Compound & Functional & Relative energy (starting structure = 0) [eV] \\
\hline
Si: the Si(001) surface with 1 Al and 2 O added, structure 2e0b5e & PBEsol & 0.24 \\